{"compound": "W2CoNi6", "space_group": "C2/m", "method": "DFT (r2SCAN)", "g(E_F) [per eV per atom]": 0.76}
{"compound": "Ti4AlSn", "space_group": "C2/m", "method": "DFT (r2SCAN)", "g(E_F) [per eV per atom]": 0.56}
{"compound": "Mn3NiAl4", "space_group": "Pmmm", "method": "DFT (r2SCAN)", "g(E_F) [per eV per atom]": 0.45}
{"compound": "Ir3ZnGa2", "space_group": "P4/mmm", "method": "DFT (r2SCAN)", "g(E_F) [per eV per atom]": 0.17}
{"compound": "BaAu2Bi4", "space_group": "P42/mnm", "method": "r²SCAN+rVV10", "g(E_F) [per eV per atom]": 0.47}
{"compound": "Ag2MgInS4", "space_group": "I-4", "method": "DFT (r2SCAN)", "g(E_F) [per eV per atom]": 0.85}
{"compound": "AgAu4", "space_group": "I4/m", "method": "DFT (r2SCAN)", "g(E_F) [per eV per atom]": 0.26}
{"compound": "Sc2MnSi3", "space_group": "P63/mmc", "method": "DFT (r2SCAN)", "g(E_F) [per eV per atom]": 0.43}
{"compound": "CaCo2As2", "space_group": "I4/mmm", "method": "DFT (r2SCAN)", "g(E_F) [per eV per atom]": 0.43}
{"compound": "Ba5Rh2", "space_group": "C2/c", "method": "DFT (r2SCAN)", "g(E_F) [per eV per atom]": 0.68}
{"compound": "SrMg3Au", "space_group": "P21/m", "method": "DFT (r2SCAN)", "g(E_F) [per eV per atom]": 0.52}
{"compound": "Sc2MgHf", "space_group": "R-3m", "method": "DFT (r2SCAN)", "g(E_F) [per eV per atom]": 0.72}
{"compound": "rock-salt indium arsenide", "method": "DFT (r2SCAN)", "g(E_F) [per eV per atom]": 0.58}
{"compound": "Hf10Sn7", "space_group": "P-31m", "method": "DFT (r2SCAN)", "g(E_F) [per eV per atom]": 0.51}
{"compound": "Ti2Rh3Ir3", "space_group": "Pmmm", "method": "DFT (r2SCAN)", "g(E_F) [per eV per atom]": 0.71}
{"compound": "AuSbSe", "space_group": "Cm", "method": "r²SCAN+rVV10", "g(E_F) [per eV per atom]": 0.22}
{"compound": "Rh3Pt5", "space_group": "Cmmm", "method": "DFT (r2SCAN)", "g(E_F) [per eV per atom]": 1.56}
{"compound": "Na2BaCd2Sn2", "space_group": "R-3m", "method": "DFT (r2SCAN)", "g(E_F) [per eV per atom]": 0.12}
{"compound": "ScZrAsP", "space_group": "P4/mmm", "method": "DFT (r2SCAN)", "g(E_F) [per eV per atom]": 0.34}
{"compound": "K2BaHgBi2", "space_group": "Pmc21", "method": "r²SCAN+rVV10", "g(E_F) [per eV per atom]": 0.014}
{"compound": "Sc2Pd3In2", "space_group": "R-3m", "method": "DFT (r2SCAN)", "g(E_F) [per eV per atom]": 0.34}
{"compound": "Sc2RhSi2", "space_group": "C2/m", "method": "DFT (r2SCAN)", "g(E_F) [per eV per atom]": 0.50}
{"compound": "ScZr2Ni", "space_group": "Cmcm", "method": "DFT (r2SCAN)", "g(E_F) [per eV per atom]": 0.93}
{"compound": "BaAgO2", "space_group": "P4/mmm", "method": "DFT (r2SCAN)", "g(E_F) [per eV per atom]": 0.15}
{"compound": "Sr2Ca6IrPt", "space_group": "Fm-3m", "method": "DFT (r2SCAN)", "g(E_F) [per eV per atom]": 0.69}
{"compound": "Ca4AuGa", "space_group": "C2/c", "method": "DFT (r2SCAN)", "g(E_F) [per eV per atom]": 0.70}
{"compound": "YScS2", "space_group": "R-3m", "method": "DFT (r2SCAN)", "g(E_F) [per eV per atom]": 0.49}
{"compound": "La3Ni4Al4", "space_group": "I-43m", "method": "DFT (r2SCAN)", "g(E_F) [per eV per atom]": 0.53}
{"compound": "RhPtSb4", "space_group": "P21/c", "method": "DFT (r2SCAN)", "g(E_F) [per eV per atom]": 0.53}
{"compound": "MoIr2Zn2", "space_group": "Cmmm", "method": "DFT (r2SCAN)", "g(E_F) [per eV per atom]": 0.44}
{"compound": "Sr6Bi3O2", "space_group": "I4/mmm", "method": "r²SCAN+rVV10", "g(E_F) [per eV per atom]": 0.47}
{"compound": "NbPd14Zn", "space_group": "P4/mmm", "method": "DFT (r2SCAN)", "g(E_F) [per eV per atom]": 0.86}